DFT results

| Crystal | Symmetry | System | Method | Remark | Result |
|---|---|---|---|---|---|
| MgNa₄TeO₆ | #5 | electron self-trapping | r2SCAN meta-GGA | - | trapping energy 0.48 eV; trap level below the conduction band edge 2.06 eV; strain energy of the distorted lattice 1.58 eV; activation energy for hopping 0.46 eV |
| NbTa₃Li₄O₁₂ | #146 | self-trapped hole polaron | r2SCAN meta-GGA | - | trapping energy 0.77 eV; trap level above the valence band edge 2.12 eV; strain energy of the distorted lattice 1.35 eV; activation energy for hopping 0.15 eV |
| scheelite-type ZnCaF₄ | - | electron self-trapping | r2SCAN meta-GGA | - | trapping energy 0.63 eV; trap level below the conduction band edge 3.13 eV; strain energy of the distorted lattice 2.50 eV |
| SrGe₂P₂ | #105 | electron self-trapping | r2SCAN meta-GGA | no self-trapped carrier was found | trapping energy 0.00 eV |
| CaGa2As2 | R-3m | self-trapped hole | r2SCAN meta-GGA | no self-trapped carrier was found | trapping energy 0.00 eV |
| tetragonal copper cadmium germanium selenide | - | self-trapped hole polaron | r2SCAN meta-GGA | no self-trapped carrier was found | trapping energy 0.00 eV |
| trilithium heptaphosphide | #19 | self-trapped hole polaron | r2SCAN meta-GGA | no self-trapped carrier was found | trapping energy 0.00 eV |
| Sr₃BO₃P | #194 | self-trapped hole polaron | r2SCAN meta-GGA | - | trapping energy 0.20 eV; trap level above the valence band edge 0.86 eV; strain energy of the distorted lattice 0.66 eV; activation energy for hopping 0.08 eV |